Simulation summary

NbO(PO<sub>4</sub>) (space group P-1, #2) by r2SCAN meta-GGA => electronic permittivity by r2SCAN 3.73